{"compound": "Co2Hf2Mg", "space_group": "P4/mbm", "method": "DFT (r2SCAN)", "total spin moment per formula unit [μB]": 0.00}
{"compound": "Mg3Se4", "space_group": "P21212", "method": "r²SCAN+rVV10", "total spin moment per formula unit [μB]": 0.00}
{"compound": "AlLa2Si", "space_group": "P21/m", "method": "DFT (r2SCAN)", "total spin moment per formula unit [μB]": 0.00}
{"compound": "PdIr3Sm2Si4", "space_group": "P-4m2", "method": "DFT-PBEsol", "remark": "another spin order may be lower", "total spin moment per formula unit [μB]": 11.32}
{"compound": "In3LiBr6", "space_group": "P21/c", "method": "r²SCAN+rVV10", "total spin moment per formula unit [μB]": 0.00}
{"compound": "Sr2Pb2MnFeTaWO12", "space_group": "Cc", "method": "DFT (r2SCAN)", "total spin moment per formula unit [μB]": 0.00}
{"compound": "OsUSi", "space_group": "P63/mmc", "method": "DFT (r2SCAN)", "total spin moment per formula unit [μB]": 0.00}
{"compound": "Ni9ZnO10", "space_group": "P-1", "method": "r²SCAN+U", "total spin moment per formula unit [μB]": 2.0}
{"compound": "RhIn3", "space_group": "P63/mmc", "method": "DFT-PBEsol", "total spin moment per formula unit [μB]": 0.00}
{"compound": "ZnSnP2", "space_group": "Cm", "method": "DFT (r2SCAN)", "total spin moment per formula unit [μB]": 0.00}
{"compound": "FeMo3", "space_group": "Pm-3n", "method": "DFT (r2SCAN)", "total spin moment per formula unit [μB]": 0.00}
{"compound": "Ni2Au3Ca", "space_group": "P6/mmm", "method": "vdW-DF-cx", "total spin moment per formula unit [μB]": 0.00}
{"compound": "GaSrGe2", "space_group": "Cmcm", "method": "DFT (r2SCAN)", "total spin moment per formula unit [μB]": 0.00}
{"compound": "HfMgAg2S4", "space_group": "P2/m", "method": "r²SCAN+rVV10", "total spin moment per formula unit [μB]": 0.00}
{"compound": "ilmenite-type TiNiO3", "method": "DFT-PBEsol", "remark": "other calculations of this phase find no net moment", "total spin moment per formula unit [μB]": 2.0}
{"compound": "HfP2S7", "space_group": "P6222", "method": "hybrid DFT (HSE06)", "total spin moment per formula unit [μB]": 0.00}
{"compound": "WMoTi2C2N2", "space_group": "Pm", "method": "hybrid DFT (HSE06)", "remark": "another spin order may be lower", "total spin moment per formula unit [μB]": 2.00}
{"compound": "Cu2Rh3Sb", "space_group": "P-3m1", "method": "r²SCAN+rVV10", "total spin moment per formula unit [μB]": 0.00}
{"compound": "Cr2SrLi2Se5", "space_group": "P21/m", "method": "DFT (r2SCAN)", "remark": "the magnetic order is undecided", "total spin moment per formula unit [μB]": 6.0}
{"compound": "Ti6BiS13Cl", "space_group": "R3", "method": "HSE06+D3", "total spin moment per formula unit [μB]": 0.00}
{"compound": "AlIn3N4", "space_group": "Cm", "method": "hybrid DFT (HSE06)", "total spin moment per formula unit [μB]": 0.00}
{"compound": "Cd2Si2SbAs3", "space_group": "Pc", "method": "r²SCAN+rVV10", "total spin moment per formula unit [μB]": 0.00}
{"compound": "Ni2RhP", "space_group": "I-4", "method": "DFT (r2SCAN)", "remark": "the magnetic order is undecided", "total spin moment per formula unit [μB]": 0.00}
{"compound": "RbTiBr3", "space_group": "P63/mmc", "method": "M06-SX", "remark": "other calculations of this phase find no net moment", "total spin moment per formula unit [μB]": 1.0}
{"compound": "ZnMgNa2N2", "space_group": "P-4m2", "method": "DFT (r2SCAN)", "total spin moment per formula unit [μB]": 0.00}
{"compound": "Mn2AtBr3", "space_group": "P-3m1", "method": "r²SCAN+U+rVV10", "total spin moment per formula unit [μB]": 0.00}
{"compound": "NbAlI8", "space_group": "Cmcm", "method": "r²SCAN+rVV10", "total spin moment per formula unit [μB]": 0.00}
{"compound": "BaPbB2O6", "space_group": "R-3", "method": "HSE06+D3", "total spin moment per formula unit [μB]": 0.00}
{"compound": "VRhCa2O6", "space_group": "P21/c", "method": "r²SCAN+U", "total spin moment per formula unit [μB]": 0.00}
{"compound": "Ga8Si", "space_group": "Pmma", "method": "DFT (r2SCAN)", "total spin moment per formula unit [μB]": 0.00}
{"compound": "GaIn2CuO5", "space_group": "C2/m", "method": "DFT (r2SCAN)", "total spin moment per formula unit [μB]": 0.00}
{"compound": "AlPt2Y", "space_group": "Fm-3m", "method": "DFT (r2SCAN)", "total spin moment per formula unit [μB]": 0.00}